When hexagonal Ru(10-10) on top of tetragonal Ba2PbO4(001) is calculated with r2SCAN+rVV10 with HSE06 band edges (remark: this method failed a lab check: a barrier's change between two metals on one substrate), the Φ_Bn is -0.171 eV and the Φ_Bp is 2.58 eV.
We ran r2SCAN with hybrid band edges on the AlHoO3/MoSe2 monolayer insulator-semiconductor interface (remark: a learned potential made the glass; this method failed its lab check; 4f levels left out) and found that its electron barrier height is 2.494 eV and its hole barrier height is 2.077 eV.
We ran r2SCAN with HSE06 band edges on the GaN(10-10)–Nb3Au2 interface (remark: this method failed its lab check) and found that its Φ_Bn is 0.48 eV and its Φ_Bp is 2.67 eV.
We ran r2SCAN with HSE06 band edges on the β-Ga2O3(100)–YIn3 interface (remark: this method failed its lab check) and found that its Φ_Bn is 0.20 eV and its Φ_Bp is 3.99 eV.
We ran r2SCAN+rVV10 with HSE06 band edges on Fm-3m TiN(100) on P63/mmc K3Sb(10-10), fit 4 (remark: this method failed a lab check: a barrier's change between two metals on one substrate) and found that its Φ_Bn is 0.251 eV and its Φ_Bp is 0.618 eV.
When fcc Ag(100) on top of cubic OsSi(100) is calculated with r2SCAN+rVV10 with HSE06 band edges (remark: this method failed a lab check: a barrier's change between two metals on one substrate), the Φ_Bn is 0.71 eV and the Φ_Bp is 0.08 eV.
When monolayer α-In2Se3 (octahedral In down) on TaN(110) is calculated with r2SCAN+rVV10 with HSE06 band edges (remark: the sheet didn't stay whole; this method failed a lab check: a barrier's change between two contacts, against spectra), the Φ_Bn is -0.0389 eV and the Φ_Bp is 1.58 eV.
We ran r2SCAN+rVV10 with HSE06 band edges on tetragonal TiH2(101) on top of HfO2(001) [Pbca] (remark: this method failed a lab check: a barrier's change between two metals on one substrate) and found that its Φ_Bn is 1.05 eV and its Φ_Bp is 4.96 eV.
We ran r²SCAN on the interface of CoSi2(111) on Si(111), type B (remark: an idealized interface; this method failed its lab check) and found that its n-type SBH is 0.53 eV and its p-type Schottky barrier height is 0.25 eV.
When hexagonal Zr3Al3C5(0001) on top of zinc-blende AlSb(111)A, coincidence cell 2 is calculated with r2SCAN+rVV10 with HSE06 band edges (remark: this method failed a lab check: a barrier's change between two metals on one substrate), the Φ_Bn is 0.948 eV and the Φ_Bp is 0.606 eV.
When Pm-3m HoTl(110) on F-43m BeSe(110) is calculated with r2SCAN+rVV10 with HSE06 band edges (remark: this method failed a lab check: a barrier's change between two metals on one substrate; 4f levels left out), the Φ_Bn is 1.49 eV and the Φ_Bp is 1.85 eV.
We ran r2SCAN+rVV10 with HSE06 band edges on orthorhombic YGe(001) on top of monoclinic ZrS3(001) (remark: this method failed a lab check: a barrier's change between two metals on one substrate) and found that its Φ_Bn is 0.08 eV and its Φ_Bp is 1.88 eV.